Computed values

DFT-r2SCAN gives Sc2RuGa3 [R-3m] an atomic volume of 16.6 Å3/atom.

DFT-r2SCAN gives the (010) surface of Hg5O4Cl2 [Ibam] (ending in Hg over HgO2, from the bulk band edges) a surface electron affinity χ of 5.60 eV.

DFT-r2SCAN predicts that La5Sn4 [Pnma] has an elastic modulus c44 of 30.6 GPa, an elastic modulus c55 of 23.6 GPa and an elastic modulus c66 of 9.3 GPa.

DFT-HSE06 predicts that scandium oxyorthosilicate [C2/c] has a theoretical minimum direct energy gap of 6.62 eV, a D_calc of 3.41 g/cc and a ΔE vs. competing phases of -7 meV/atom. When Sc2SiO5 (monoclinic C2/c) is measured, the density is 3.52 g/cm³ (single crystal).

DFT-r2SCAN predicts that InSn3 [I4/mmm] has a bulk modulus B0 of 48 GPa.

r2SCAN+rVV10 with HSE06 band edges gives arsenic on the selenium site in zinc-blende magnesium selenide an unpaired-spin count for q = +3 of 0.00, an unpaired-spin count for q = +2 of 1, an unpaired-spin count for q = 0 of 1 and an unpaired-spin count for q = -1 of 0.00.

r2SCAN+rVV10 predicts that Cd2PtI8 [C2/m] has an atomic volume of 38.4 Å3/atom.

DFT-HSE06 predicts that a tungsten-on-nitrogen antisite defect in ScWN3 [R3c] has a (+/0) level relative to the valence band maximum of 2.44 eV and a (+/0) level's depth below the conduction band minimum of 0.00 eV.